Computed values

1. tetragonal CaSnAs [P4/nmm]: r²SCAN+rVV10 E_hull 0.0 meV per atom, E_coh 3.79 eV/atom, DOS at the Fermi level 0.24 per eV per atom, unenhanced Sommerfeld coefficient γ 1.68 mJ/(mol K²), crystal density 4.84 g cm⁻³, ΔE_f with SOC -0.880 eV/atom
2. Cd3MnO4 [I4/mmm], element: O: r²SCAN+U, harmonic ω_upper/ω_lower of the lowest-lying phonon gap (r2SCAN+U, 1 if none) 1, vibrational zero-point energy at the r2SCAN+U level 43.2 meV per atom, r2SCAN+U vibrational entropy S_vib at 298 K 220.0 J/(mol K), oxygen phonon band centre calculated with r2SCAN+U 323 cm⁻¹, r2SCAN+U mean force constant of O 108 N/m, single-axis r.m.s. atomic displacement √⟨u²⟩ of O at T = 0 K (r2SCAN with Hubbard U) 0.0615 Å